At the r2SCAN+U level, Li2MgTiO4 (No. 44) shows a magnetic moment per formula unit of 0.00 μB.
According to PBE, CsTlLuF5 (No. 20) has a net magnetic moment of 0.00 μB/formula unit.
At the HSE06 level, Zr3SnO8 (No. 121) shows a net magnetic moment of 0.00 μB/formula unit.
According to r2SCAN+U, KTlCr2F6 (No. 97) has a total magnetic moment of 0.00 μB/formula unit.
According to WC, CoCu (No. 187) has a net moment of 1.49 μB/formula unit.
At the r2SCAN+rVV10 level, NaLiIn2 (No. 123) shows a total spin moment per formula unit of 0.00 μB.
At the r2SCAN level, BaAgBi (No. 129) shows a net magnetic moment of 0.00 μB/formula unit.
At the PBE+U level, YCuV3O8 (No. 156) (remark: another spin order may be lower) shows a total spin moment of 3.00 μB/formula unit.
According to r2SCAN, Pb3CrS5 (P63/mcm) has a magnetic moment of 0.00 μB per formula unit.
At the r2SCAN+rVV10 level, AlNbO3 (P-6m2) shows a net magnetic moment of 0.00 μB per formula unit.
According to r2SCAN, Fe4BeB (No. 125) has a magnetic moment per formula unit of 9.83 μB.
According to r2SCAN, Co3PdNi2 (No. 38) (remark: another spin order may be lower) has a magnetic moment per formula unit of 7.53 μB.